Calculated properties

Ta4GaAlC2 (space group P-6m2)
functional: r2SCAN
energy above hull: 4 meV/atom
cohesive energy: 7.27 eV/atom
states at Fermi level: 0.34 per eV per atom
unenhanced Sommerfeld coefficient: 6.32 mJ/(mol K²)
density: 12.34 g/cm³
formation energy with spin-orbit coupling: -0.586 eV/atom

La4O (space group Pm-3m)
functional: r2SCAN+rVV10
energy above hull: 18 meV/atom
cohesive energy: 5.19 eV/atom
states at Fermi level: 1.07 per eV per atom
unenhanced Sommerfeld coefficient: 12.65 mJ/(mol K²)
density: 6.88 g/cm³